First-principles data

VCa2O3 (Immm, #71) was studied in r2SCAN+U, where its highest spin moment in any atom-centred sphere equals 2.25 μB.